DFT results

Q: What does r2SCAN meta-GGA give for CaHfS6Sc2 (R3, rhombohedral)?
A: The B/G ratio is 2.35, the longitudinal wave speed cL is 5.77 km/s, the transverse sound velocity is 3.00 km/s, the average sound velocity is 3.36 km/s, the Debye temperature TD is 356 K and the κph,min is 0.83 W/(m K).

Q: What does r2SCAN+rVV10 give for C9H18AgClN6S3 (R3c, rhombohedral)?
A: The mean Ag Bader volume is 21.5 Å3, the mean C Bader volume is 7.7 Å3, the mean N Bader volume is 13.3 Å3, the mean H Bader volume is 4.9 Å3, the mean S Bader volume is 28.3 Å3 and the mean Cl Bader volume is 29.1 Å3.

Task: estimate the r2SCAN+DMFT at 600 K with a fixed double counting, paramagnetic result for CrMoNi6 (P4/mmm, tetragonal) (double counting: fixed, bands: r2scan, kelvin: 600).
Answer: DMFT spectral gap in the paramagnetic state 0.0 eV and instantaneous local moment from dynamical mean-field theory 2.86 μB

Q: What does r2SCAN+rVV10 give for ClNiSe (Pmmn, orthorhombic)?
A: The Ni 3d electron count per atom (filled states) is 8.5, the occupied Ni 3d band center relative to the Fermi level is -2.64 eV, the Se 4p electron count per atom (filled states) is 4.3, the occupied Se 4p band center relative to the Fermi level is -3.83 eV, the Cl 3p electron count per atom (filled states) is 5.4 and the occupied Cl 3p band center relative to the Fermi level is -3.88 eV.

Q: What does r2SCAN+U+rVV10 give for Cl6CsKMn2 (C2/c, monoclinic)?
A: The net spin moment is 0.00 μB per atom.

Q: What does DFT (PBEsol) give for BMnRe2 (Cmcm, orthorhombic)?
A: The highest magnetic moment on any atom is 0.90 μB, the net magnetization is 0.00 T, the spin polarization ratio at the Fermi energy (absolute value) is 0.00 % and the energetic preference for ferromagnetism over the lowest-lying alternative ordering is -7 meV per magnetic atom.

Q: What does r2SCAN meta-GGA give for Sc5Ir4Si10 (P4/mbm)?
A: The elastic constant C11 is 292 GPa, the elastic constant C12 is 97.0 GPa, the elastic constant C13 is 92.1 GPa, the elastic constant C33 is 236 GPa, the elastic constant C44 is 41.3 GPa and the elastic constant C66 is 84.9 GPa.

Q: What does SevenNet-l3i5+D3(BJ) (machine-learned potential) give for a two-dimensional crystal of lutetium oxybromide (two layers, turned 180°, Br over O)?
A: The bilayer binding energy is 0.267 J m⁻².

Task: estimate the r2SCAN+rVV10 result for C3H3O3N2Br (P21/m).
Answer: elastic shear modulus 7.4 GPa, Young's modulus of elasticity 18.7 GPa, Poisson ratio (ν) 0.27, crystallographic density Dx 2.36 g/cm3, K 12.0 GPa and universal anisotropic index 4.2

Task: estimate the r2SCAN meta-GGA result for Pb(OH)Cl (Pnma).
Answer: phonon free energy at 50 K 98 meV/atom, phonon free energy at 100 K 93 meV/atom, phonon free energy at 200 K 73 meV/atom, phonon free energy at 298 K 45 meV/atom, phonon free energy at 600 K -77 meV/atom and phonon free energy at 1000 K -293 meV/atom

Q: What does r2SCAN meta-GGA give for HfNi2Ti2 (P4/mbm, tetragonal)?
A: The R at λ = 450 nm is 50 %, the R at λ = 550 nm is 53 %, the R at λ = 633 nm is 59 % and the R at λ = 650 nm is 60 %.

Task: estimate the r2SCAN meta-GGA result for Ni3PtSi4 (P2_1/m, monoclinic) (at 300 K) (remark: metallic, and in good metals electrons carry most of the heat; the lattice part leaves out scattering by electrons, so may be too high).
Answer: electronic thermal conductivity from the Wiedemann–Franz law at 300 K 44 W/(m K), κ_lat (a axis) 4.9 W/(m K), lattice thermal conductivity κl in the b direction 5.7 W/(m K) and κL along c 4.8 W/(m K)

Task: estimate the r2SCAN meta-GGA result for the (100) surface of Cu2As (P4/nmm) (ending in Cu2As over Cu2As).
Answer: isotropic part of the surface stress tensor (positive for tension) 0.6 N/m

Task: estimate the r2SCAN meta-GGA result for Ta4MnGe (P4/mcc).
Answer: net spin moment 0.00 μB per atom

Q: What does BEEF-vdW give for BFe2Ni (I-4, tetragonal)?
A: The net spin moment is 1.17 μB per atom.

Task: estimate the r2SCAN meta-GGA result for ThPt (Cmcm).
Answer: compression modulus 130 GPa

Task: estimate the DFT (PBEsol) result for Br5IInRb2Sc (P1, triclinic).
Answer: ΔHf -1.62 eV per atom

Task: estimate the r2SCAN meta-GGA result for BFe6P (C2, monoclinic).
Answer: net spin moment 1.81 μB per atom

Q: What does r2SCAN+rVV10 give for ZrGeSeS3 (Cmc21)?
A: The absolute value of eQV_zz/h at the germanium nucleus is 65.2 MHz, the highest pure quadrupole resonance frequency of germanium is 10.9 MHz, the main component Vzz of the EFG tensor at Se is 17.3 ×10²¹ V/m² and the Se-site field-gradient asymmetry parameter is 0.02.

Task: estimate the r2SCAN+rVV10 result for Ba2ZrO4(001) [I4/mmm] with a Si3N4(10-10) [P6_3/m] overlayer.
Answer: interface separation energy 2.14 J m⁻², minimum atom–atom distance between film and substrate 1.62 angstrom and interfacial dipole energy 3.74 eV

Task: estimate the r2SCAN meta-GGA result for NiPSm (P6_3/mmc, hexagonal).
Answer: elastic constant C11 231 GPa, elastic constant C12 96.9 GPa, elastic constant C13 90.3 GPa, elastic constant C33 156 GPa and elastic constant C44 68.1 GPa

Q: What does HSE06 hybrid DFT give for BiLa3O6 (R-3, rhombohedral)?
A: The calculated minimum direct band gap is 3.97 eV, the crystallographic density Dx is 6.66 g/cm3 and the energy above the convex hull of competing phases is 59 meV/atom.

Task: estimate the r2SCAN meta-GGA result for As2GeNi8 (C2/m, monoclinic).
Answer: Ni 3d electron count per atom (filled states) 8.9, occupied Ni 3d band center relative to the Fermi level -1.93 eV, Ge 4s electron count per atom (filled states) 1.5, occupied Ge 4s band center relative to the Fermi level -10.09 eV, Ge 4p electron count per atom (filled states) 3.2 and occupied Ge 4p band center relative to the Fermi level -4.65 eV

Task: estimate the HSE06 hybrid DFT result for BaVF6 (R-3).
Answer: net spin moment 0.12 μB per atom